We ran r²SCAN on CaPdAuGa2 (P4/nmm) and found that its plasma frequency ω_p is 4.67 eV, its rms band velocity at the Fermi level is 6.19 ×10⁵ m/s, its λ × ρ_0 is 15.5 ×10⁻¹⁶ Ω m², its minimum plasma frequency is 3.01 eV, its maximum Drude plasma frequency is 5.31 eV and its resistivity–mean free path product along the best axis is 11.9 ×10⁻¹⁶ Ω m².
We ran r²SCAN on Zr2PdIn (P4/mmm) and found that its plasma frequency ω_p is 4.47 eV, its rms band velocity at the Fermi level is 4.73 ×10⁵ m/s, its λ × ρ_0 is 12.5 ×10⁻¹⁶ Ω m², its minimum plasma frequency is 4.40 eV, its maximum Drude plasma frequency is 4.61 eV and its resistivity–mean free path product along the best axis is 11.9 ×10⁻¹⁶ Ω m².
When Ge₃SbTe₆ (P2₁/m) is calculated with r2SCAN+rVV10, the plasma frequency ω_p is 1.78 eV, the rms band velocity at the Fermi level is 4.00 ×10⁵ m/s, the λ × ρ_0 is 65.6 ×10⁻¹⁶ Ω m², the minimum plasma frequency is 1.11 eV, the maximum Drude plasma frequency is 2.41 eV and the resistivity–mean free path product along the best axis is 35.6 ×10⁻¹⁶ Ω m².
When TiPtZn (P-3m1) is calculated with r²SCAN, the plasma frequency ω_p is 2.98 eV, the rms band velocity at the Fermi level is 4.16 ×10⁵ m/s, the λ × ρ_0 is 24.2 ×10⁻¹⁶ Ω m², the minimum plasma frequency is 2.45 eV, the maximum Drude plasma frequency is 3.21 eV and the resistivity–mean free path product along the best axis is 21.4 ×10⁻¹⁶ Ω m².
When La₂Fe₃Co (R-3m) is calculated with r²SCAN, the plasma frequency ω_p is 3.48 eV, the rms band velocity at the Fermi level is 3.05 ×10⁵ m/s, the λ × ρ_0 is 13.4 ×10⁻¹⁶ Ω m², the minimum plasma frequency is 3.42 eV, the maximum Drude plasma frequency is 3.61 eV and the resistivity–mean free path product along the best axis is 12.3 ×10⁻¹⁶ Ω m².
We ran r²SCAN on BaIn₆Sn (P4/mmm) and found that its plasma frequency ω_p is 4.84 eV, its rms band velocity at the Fermi level is 8.35 ×10⁵ m/s, its λ × ρ_0 is 19.3 ×10⁻¹⁶ Ω m², its minimum plasma frequency is 2.34 eV, its maximum Drude plasma frequency is 5.69 eV and its resistivity–mean free path product along the best axis is 14.6 ×10⁻¹⁶ Ω m².
When Ag3Zn2 (Immm) is calculated with r²SCAN, the plasma frequency ω_p is 8.58 eV, the rms band velocity at the Fermi level is 13.2 ×10⁵ m/s, the λ × ρ_0 is 9.15 ×10⁻¹⁶ Ω m², the minimum plasma frequency is 7.23 eV, the maximum Drude plasma frequency is 9.40 eV and the resistivity–mean free path product along the best axis is 8.04 ×10⁻¹⁶ Ω m².
When Pa3P4 (I-43d) is calculated with r²SCAN, the plasma frequency ω_p is 2.29 eV, the rms band velocity at the Fermi level is 1.67 ×10⁵ m/s and the λ × ρ_0 is 18.1 ×10⁻¹⁶ Ω m².
We ran r²SCAN on SrMgAgAu₂ (I-4m2) and found that its plasma frequency ω_p is 5.31 eV, its rms band velocity at the Fermi level is 8.25 ×10⁵ m/s, its λ × ρ_0 is 15.6 ×10⁻¹⁶ Ω m², its minimum plasma frequency is 4.99 eV, its maximum Drude plasma frequency is 5.89 eV and its resistivity–mean free path product along the best axis is 13.8 ×10⁻¹⁶ Ω m².
We ran r²SCAN on Nb2PtAl (P4/mmm) and found that its plasma frequency ω_p is 5.93 eV, its rms band velocity at the Fermi level is 5.78 ×10⁵ m/s, its λ × ρ_0 is 8.75 ×10⁻¹⁶ Ω m², its minimum plasma frequency is 5.03 eV, its maximum Drude plasma frequency is 6.33 eV and its resistivity–mean free path product along the best axis is 7.60 ×10⁻¹⁶ Ω m².
When PdPtCuGa (Pmmm) is calculated with r²SCAN, the plasma frequency ω_p is 4.48 eV, the rms band velocity at the Fermi level is 8.05 ×10⁵ m/s, the λ × ρ_0 is 20.3 ×10⁻¹⁶ Ω m², the minimum plasma frequency is 3.62 eV, the maximum Drude plasma frequency is 5.58 eV and the resistivity–mean free path product along the best axis is 13.8 ×10⁻¹⁶ Ω m².
We ran r²SCAN on Ca₃PdPt₂ (Cmmm) and found that its plasma frequency ω_p is 3.77 eV, its rms band velocity at the Fermi level is 6.62 ×10⁵ m/s, its λ × ρ_0 is 25.2 ×10⁻¹⁶ Ω m², its minimum plasma frequency is 3.42 eV, its maximum Drude plasma frequency is 4.04 eV and its resistivity–mean free path product along the best axis is 23.1 ×10⁻¹⁶ Ω m².
When Ti₆PdPt (Pm-3) is calculated with r²SCAN, the plasma frequency ω_p is 3.09 eV, the rms band velocity at the Fermi level is 2.70 ×10⁵ m/s, the λ × ρ_0 is 14.8 ×10⁻¹⁶ Ω m² and the transport spin polarisation is 17 %.
We ran r²SCAN on Hf₂ZrBi (P2₁/m) and found that its plasma frequency ω_p is 3.12 eV, its rms band velocity at the Fermi level is 3.24 ×10⁵ m/s, its λ × ρ_0 is 17.5 ×10⁻¹⁶ Ω m², its minimum plasma frequency is 2.07 eV, its maximum Drude plasma frequency is 3.73 eV and its resistivity–mean free path product along the best axis is 12.8 ×10⁻¹⁶ Ω m².
When Ca3PtSn3Bi2 (P-62m) is calculated with r2SCAN+rVV10, the plasma frequency ω_p is 3.86 eV, the rms band velocity at the Fermi level is 6.39 ×10⁵ m/s, the λ × ρ_0 is 22.7 ×10⁻¹⁶ Ω m², the minimum plasma frequency is 3.08 eV, the maximum Drude plasma frequency is 4.20 eV and the resistivity–mean free path product along the best axis is 19.9 ×10⁻¹⁶ Ω m².
When ZrRu5Al4 (P4/mmm) is calculated with r²SCAN, the plasma frequency ω_p is 5.66 eV, the rms band velocity at the Fermi level is 4.68 ×10⁵ m/s, the λ × ρ_0 is 8.97 ×10⁻¹⁶ Ω m², the minimum plasma frequency is 4.16 eV, the maximum Drude plasma frequency is 6.28 eV and the resistivity–mean free path product along the best axis is 7.42 ×10⁻¹⁶ Ω m².
When Hf3Pt12In (P4/mmm) is calculated with r²SCAN, the plasma frequency ω_p is 2.51 eV, the rms band velocity at the Fermi level is 3.71 ×10⁵ m/s, the λ × ρ_0 is 31.3 ×10⁻¹⁶ Ω m², the minimum plasma frequency is 2.25 eV, the maximum Drude plasma frequency is 2.62 eV and the resistivity–mean free path product along the best axis is 28.7 ×10⁻¹⁶ Ω m².
We ran r²SCAN on LaIrAl₂ (R-3m) and found that its plasma frequency ω_p is 5.01 eV, its rms band velocity at the Fermi level is 5.54 ×10⁵ m/s, its λ × ρ_0 is 11.5 ×10⁻¹⁶ Ω m², its minimum plasma frequency is 3.11 eV, its maximum Drude plasma frequency is 5.73 eV and its resistivity–mean free path product along the best axis is 9.03 ×10⁻¹⁶ Ω m².
We ran r²SCAN on Ti₆RuRh₅ (Immm) and found that its plasma frequency ω_p is 3.28 eV, its rms band velocity at the Fermi level is 2.70 ×10⁵ m/s, its λ × ρ_0 is 13.6 ×10⁻¹⁶ Ω m², its minimum plasma frequency is 3.18 eV, its maximum Drude plasma frequency is 3.33 eV and its resistivity–mean free path product along the best axis is 13.1 ×10⁻¹⁶ Ω m².
We ran r²SCAN on SrMg₂ZnIn (I4mm) and found that its plasma frequency ω_p is 5.80 eV, its rms band velocity at the Fermi level is 7.36 ×10⁵ m/s, its λ × ρ_0 is 11.1 ×10⁻¹⁶ Ω m², its minimum plasma frequency is 5.75 eV, its maximum Drude plasma frequency is 5.90 eV and its resistivity–mean free path product along the best axis is 10.8 ×10⁻¹⁶ Ω m².
When ordered RhIn₀.₇₅Ga₀.₂₅ (P4/mmm) is calculated with r²SCAN, the plasma frequency ω_p is 4.99 eV, the rms band velocity at the Fermi level is 7.22 ×10⁵ m/s, the λ × ρ_0 is 16.1 ×10⁻¹⁶ Ω m², the minimum plasma frequency is 4.79 eV, the maximum Drude plasma frequency is 5.36 eV and the resistivity–mean free path product along the best axis is 12.6 ×10⁻¹⁶ Ω m².
When Zr₂Co₂Pd (P4/mbm) is calculated with r²SCAN, the plasma frequency ω_p is 2.62 eV, the rms band velocity at the Fermi level is 2.63 ×10⁵ m/s, the λ × ρ_0 is 20.4 ×10⁻¹⁶ Ω m², the minimum plasma frequency is 2.62 eV, the maximum Drude plasma frequency is 2.63 eV and the resistivity–mean free path product along the best axis is 19.4 ×10⁻¹⁶ Ω m².
We ran r²SCAN on NbRh (Amm2) and found that its plasma frequency ω_p is 3.92 eV, its rms band velocity at the Fermi level is 3.99 ×10⁵ m/s, its λ × ρ_0 is 13.5 ×10⁻¹⁶ Ω m², its minimum plasma frequency is 2.36 eV, its maximum Drude plasma frequency is 5.46 eV and its resistivity–mean free path product along the best axis is 6.97 ×10⁻¹⁶ Ω m².
When La₃NiGa₃Sn₂ (P-62m) is calculated with r²SCAN, the plasma frequency ω_p is 2.93 eV, the rms band velocity at the Fermi level is 3.62 ×10⁵ m/s, the λ × ρ_0 is 22.6 ×10⁻¹⁶ Ω m², the minimum plasma frequency is 2.87 eV, the maximum Drude plasma frequency is 2.95 eV and the resistivity–mean free path product along the best axis is 22.5 ×10⁻¹⁶ Ω m².
When ScTiSi (P-62m) is calculated with r²SCAN, the plasma frequency ω_p is 1.94 eV, the rms band velocity at the Fermi level is 1.86 ×10⁵ m/s, the λ × ρ_0 is 29.1 ×10⁻¹⁶ Ω m², the minimum plasma frequency is 1.93 eV, the maximum Drude plasma frequency is 1.96 eV and the resistivity–mean free path product along the best axis is 28.6 ×10⁻¹⁶ Ω m².
When TaRhIr (P6₃/mmc) is calculated with r²SCAN, the plasma frequency ω_p is 3.79 eV, the rms band velocity at the Fermi level is 3.56 ×10⁵ m/s, the λ × ρ_0 is 13.0 ×10⁻¹⁶ Ω m², the minimum plasma frequency is 2.95 eV, the maximum Drude plasma frequency is 5.06 eV and the resistivity–mean free path product along the best axis is 7.54 ×10⁻¹⁶ Ω m².
When TaRhPd6 (I4/mmm) is calculated with r²SCAN, the plasma frequency ω_p is 3.83 eV, the rms band velocity at the Fermi level is 3.46 ×10⁵ m/s, the λ × ρ_0 is 15.1 ×10⁻¹⁶ Ω m², the minimum plasma frequency is 3.35 eV, the maximum Drude plasma frequency is 4.04 eV and the resistivity–mean free path product along the best axis is 14.0 ×10⁻¹⁶ Ω m².
When Ti4ZnGe7 (I-4m2) is calculated with r²SCAN, the plasma frequency ω_p is 2.60 eV, the rms band velocity at the Fermi level is 3.39 ×10⁵ m/s, the λ × ρ_0 is 26.5 ×10⁻¹⁶ Ω m², the minimum plasma frequency is 1.51 eV, the maximum Drude plasma frequency is 3.00 eV and the resistivity–mean free path product along the best axis is 20.3 ×10⁻¹⁶ Ω m².
We ran r2SCAN+rVV10 on GeIrTe₄ (C2/m) and found that its plasma frequency ω_p is 3.63 eV, its rms band velocity at the Fermi level is 5.35 ×10⁵ m/s, its λ × ρ_0 is 21.4 ×10⁻¹⁶ Ω m², its minimum plasma frequency is 2.98 eV, its maximum Drude plasma frequency is 4.04 eV and its resistivity–mean free path product along the best axis is 17.6 ×10⁻¹⁶ Ω m².
When La₆GeS₅ (C2/m) is calculated with r2SCAN+rVV10, the plasma frequency ω_p is 4.24 eV, the rms band velocity at the Fermi level is 6.41 ×10⁵ m/s, the λ × ρ_0 is 18.1 ×10⁻¹⁶ Ω m², the minimum plasma frequency is 4.14 eV, the maximum Drude plasma frequency is 4.37 eV and the resistivity–mean free path product along the best axis is 17.2 ×10⁻¹⁶ Ω m².
We ran r²SCAN on La₂AuZnGe₂ (Pmm2) and found that its plasma frequency ω_p is 2.59 eV, its rms band velocity at the Fermi level is 3.42 ×10⁵ m/s, its λ × ρ_0 is 27.3 ×10⁻¹⁶ Ω m², its minimum plasma frequency is 2.28 eV, its maximum Drude plasma frequency is 2.81 eV and its resistivity–mean free path product along the best axis is 20.1 ×10⁻¹⁶ Ω m².
When ScHfZnGa (F-43m) is calculated with r²SCAN, the plasma frequency ω_p is 3.05 eV, the rms band velocity at the Fermi level is 3.90 ×10⁵ m/s and the λ × ρ_0 is 23.1 ×10⁻¹⁶ Ω m².